First-principles data

According to Meep, on r²SCAN+U with the gap of HSE06, CuFeO3 (space group C2/m) has a polarization contrast ratio of the wire grid at a wavelength of 365 nm of 16.2 dB and an optical transmittance of the wire grid at a wavelength of 365 nm of 62 %.